Simulation summary

| formula | space group | functional | remark | result |
|---|---|---|---|---|
| scheelite-type BaWO4 | I41/a | LDA | - | unit-cell volume 378.8 Å³; number of atoms in the cell 24 |
| tetragonal TaAlGe (tantalum aluminum germanide) | No. 107 | HSE06 | - | unit cell volume 97.06 Å³; number of formula units Z 2 |
| SrP6 | Pm-3m | PET-OMat-S (machine-learned potential) | - | unit cell volume 199.1 Å³; number of atoms in the cell 7 |
| L10 NiFe | - | HSE06 | doubtful: it relaxed to a cell whose proportions differ from the given one's by over 8% | volume of the unit cell 23.80 Å³; number of atoms in the cell 2 |
| rhombohedral CdZnS2 (cadmium zinc sulfide) | No. 160 | PBE | - | unit cell volume (hexagonal axes) 276.5 Å³; number of formula units Z 3 |
| Ta2NiAl3 | R-3m | r2SCAN | - | unit cell volume (hexagonal axes, Z = 3) 263.0 Å³ |
| rhombohedral MgHgSbBr | No. 160 | PBEsol | - | volume of the unit cell (hexagonal axes, Z = 3) 414.9 Å³; volume per atom 34.57 Å³ |
| BiGeS4 | P21212 | r2SCAN+rVV10 | - | unit-cell volume 611.0 Å³; number of formula units Z 4; volume per atom 25.46 Å³ |
| rhombohedral Hf2B (hafnium boride) | No. 160 | optB88-vdW | - | cell volume V (hexagonal axes, 18 atoms) 291.8 Å³ |
| tetragonal Li5Hg2As3Se12 | No. 82 | PBEsol | - | volume of the unit cell (Z = 2) 1059 Å³; volume per atom 24.07 Å³ |
| hexagonal Pd2BiTe (palladium bismuth telluride) | No. 187 | MACE-MPA-0 (machine-learned potential) | - | unit-cell volume 90.80 Å³; number of atoms in the cell 4; volume per atom 22.70 Å³ |
| rhombohedral TiNbCN | No. 160 | PET-MAD-S 1.6 (machine-learned potential) | - | unit-cell volume (hexagonal axes) 126.1 Å³; number of atoms in the cell 12 |
| TiW3 | Immm | EAM (force field) | - | unit cell volume (Z = 2) 130.2 Å³ |
| monoclinic Ni2B (dinickel boride) | No. 12 | r2SCAN | - | volume of the unit cell 104.8 Å³; number of atoms in the cell 12 |
| Cd2HfSnO6 | Cm | revPBE | - | conventional cell volume 293.1 Å³; number of formula units Z 2 |
| CuAu-ordered AlInAs2 | No. 115 | PET-OMAD-S (machine-learned potential) | - | unit cell volume 101.6 Å³; number of formula units Z 1 |
| trigonal BaSr3Mn4O12 (barium strontium manganese oxide) | No. 164 | r2SCAN+U | - | unit-cell volume 239.0 Å³; number of atoms in the cell 20 |
| Ir4GeSi3 | R3 | PBEsol | - | volume of the unit cell (hexagonal axes, 24 atoms) 324.4 Å³; volume per atom 13.52 Å³ |
| cubic MnRuSn intermetallic | No. 216 | r2SCAN | - | conventional cell volume (12 atoms) 227.5 Å³; volume per atom 18.96 Å³ |
| monoclinic Pb3TiO5 (lead titanium oxide) | No. 4 | r2SCAN+rVV10 | - | conventional cell volume (Z = 2) 310.1 Å³ |
| trigonal SbI3 (antimony(III) iodide) | No. 162 | rVV10 | - | unit cell volume (Z = 2) 331.9 Å³ |
| monoclinic Y2PS | No. 12 | PBEsol | - | volume of the unit cell 170.0 Å³; number of formula units Z 2 |
| zinc-blende BP | F-43m | PBEsol+D3 | - | unit cell volume (8 atoms) 93.46 Å³ |
| hexagonal RhPb intermetallic | No. 191 | vdW-DF-cx | - | unit cell volume 124.3 Å³; number of atoms in the cell 6; volume per atom 20.72 Å³ |